DFT results

r2SCAN meta-GGA run on Pt₄Fe in I4/m finished: size of the spin moment per iron atom with spin-orbit interaction included = 3.45 Bohr magnetons, size of the spin moment per platinum atom with spin-orbit interaction included = 0.31 Bohr magnetons, net spin magnetisation including spin-orbit coupling = 4.53 μB per formula unit
DFT (PBEsol) run on Mo7C6 in Imm2 finished: D_calc = 8.94 g/cc, energy above the lowest-energy combination of other phases = 136 meV/atom, density of states at the Fermi level = 0.41 per eV per atom
r2SCAN+rVV10 run on HgAg₂CaBr₆ in R3 finished: hole effective mass m_h* in the (001) plane = 1.9 m0, hole effective mass along the c axis = 1.4 m0
r2SCAN+rVV10 run on C₈H₈O₁₄P₂Sn₄ in P2₁/c finished: shear modulus = 14.8 GPa, elastic modulus = 36.0 GPa, transverse contraction ratio = 0.22, D_calc = 3.29 g/cc, K = 20.7 GPa, universal elastic anisotropy (A_U) = 0.38
r2SCAN meta-GGA run on TiHfN₂ in P4/mmm finished: formation energy per atom = -1.89 eV/atom
r2SCAN+rVV10 run on C₁₂H₁₂Br₂MnN₄O₂ in C2/c finished: hole effective mass along [100] = 4.3 m0
r2SCAN+U shifted to the HSE06 gap run on FeCoMg₃₀O₃₂ in P4/mmm finished: direct absorption edge (α = 1 μm⁻¹) = 5.29 eV, calculated absorption onset relative to the band gap = 2.14 eV, direct absorption edge (α = 10 μm⁻¹) = 6.41 eV, coefficient of direct absorption for 589 nm light = 0.00 per μm, ideal solar conversion efficiency of a 0.5 micron thick PV cell without phonon-assisted absorption = 0.0 %
HSE06 hybrid DFT run on NbCo2Cu in P4/mmm (remark: doubtful: a missing or small moment may come from starting with too little spin, or none) finished: D(E) averaged from about 0.2 eV below to about 0.2 eV above E_F = 0.144 states/eV per atom, VRH shear modulus G = 109.8 GPa, polycrystalline Young's modulus (Hill) = 284.1 GPa, elastic constant C11 = 339.2 GPa, elastic constant C12 = 141.2 GPa, elastic constant C13 = 189.1 GPa
r2SCAN+rVV10 run on SrCs₄Cl₆ in R3̄c finished: V/N = 37.2 Å³/atom
r2SCAN meta-GGA run on ScHf4P5 in R-3m finished: optical reflectivity R at 450 nm = 36 %, optical reflectivity R at 550 nm = 36 %, optical reflectivity R at 633 nm = 38 %, optical reflectivity R at 650 nm = 39 %
r2SCAN meta-GGA run on Si2Te3S in C2 finished: formation energy per atom = -0.23 eV/atom
r2SCAN+rVV10 run on Rb₁₁O₅I in C2/m finished: calculated E_gap = 0.65 eV